Computed values

1. Zr3Ti3CN2 (space group #157): r2SCAN meta-GGA cell volume (Z = 1) 132.2 Å³
2. PbZnSTe (space group #160): DFT-LDA cell volume (hexagonal axes, 12 atoms) 340.5 Å³, volume per atom 28.37 Å³
3. GaAlAsSb (space group #25): r2SCAN meta-GGA cell volume 103.7 Å³, number of formula units Z 1
4. Fe5B2Ga (space group #140): r2SCAN meta-GGA cell volume 328.7 Å³, number of formula units Z 4
5. SrTl (space group Pm-3m): PW91 cell volume (Z = 1) 68.73 Å³
6. In2HfWO7 (space group Cm): GGA-PBEsol cell volume (Z = 2) 342.2 Å³, volume per atom 15.55 Å³
7. MgGeO2 (space group #99): vdW-DF-cx cell volume (Z = 1) 59.95 Å³
8. V2GaC (space group #166): PET-OMat-S (machine-learned potential) cell volume (hexagonal axes, 12 atoms) 146.0 Å³